Task: estimate the DFT-r2SCAN result for monoclinic ZnPt5Mg6 (space group P2/m, No. 10).
Answer: hull distance 25 meV per atom, E_coh 4.14 eV/atom, density of states at the Fermi level 0.27 per eV per atom, Sommerfeld parameter γ from the bare DOS at EF 7.7 mJ/(mol K²), mass per unit volume 10.44 g/cm³ and formation energy with SOC -0.759 eV/atom

Q: What does r2SCAN+U give for monoclinic FeSr2F6 (space group P2_1/c, No. 14)?
A: The CV at 50 K is 44.1 J/(mol K), the CV at 100 K is 109.8 J/(mol K), the CV at 200 K is 177.3 J/(mol K), the CV at 298 K is 199.8 J/(mol K), the CV at 600 K is 217.8 J/(mol K) and the CV at 1000 K is 222.3 J/(mol K).